First-principles data

ordered Ti0.2Hf0.8 (space group R-3m) / PBEsol+DMFT / electronic specific heat coefficient 5.615 mJ/(mol K²)